Calculations on NbOsP in F-43m with DFT (r2SCAN) yield a unit cell volume of 202.5 Å³, a number of formula units Z of 4 and a volume per atom of 16.87 Å³. With rVV10, we obtain for GaInNAs in R3m a unit cell volume (hexagonal axes, Z = 3) of 231.4 Å³. With RPBE, we obtain for K2OsH5Br in I4mm (remark: not the ground state) a unit cell volume of 365.1 Å³, a number of formula units Z of 2 and a volume per atom of 20.28 Å³. With DFT (r2SCAN), we obtain for Sr2Pd3Sn4 in Fmmm a unit cell volume of 869.4 Å³ and a number of formula units Z of 4. With r²SCAN+rVV10, we obtain for U2HfS6 in C2/m a unit cell volume of 461.5 Å³ and a number of atoms in the cell of 18. With rev-vdW-DF2, we obtain for CaY2Br6 in C2/m a unit cell volume of 554.9 Å³ and a number of formula units Z of 2. Calculations on 2H-tantalum ditelluride in P63/mmc with rVV10 yield a unit cell volume of 171.4 Å³, a number of atoms in the cell of 6 and a volume per atom of 28.56 Å³. Calculations on AuNi3In in C2/m with SevenNet-0 (machine-learned potential) yield a unit cell volume of 284.4 Å³, a number of atoms in the cell of 20 and a volume per atom of 14.22 Å³.